Task: estimate the r2SCAN+rVV10 result for Li3Sr2USe6 (C2/m).
Answer: hull distance 20 meV/atom, cohesion energy 4.30 eV per atom, ρ 4.97 g/cc and ΔHf (incl. SOC) -1.724 eV per atom

Task: estimate the DFT (r2SCAN) result for La3YCu2O8 (P4mm).
Answer: hull distance 17 meV/atom, cohesion energy 6.20 eV per atom and ρ 6.53 g/cc

Task: estimate the r2SCAN+rVV10 result for monoclinic C₁₀H₆B₂N₄F₄ (C2/m).
Answer: hull distance 389 meV/atom, cohesion energy 5.36 eV per atom and ρ 1.76 g/cc

Task: estimate the DFT (r2SCAN) result for monoclinic Ce₂MgN₂Se₂ (C2/m).
Answer: hull distance 20 meV/atom, cohesion energy 5.23 eV per atom and ρ 6.14 g/cc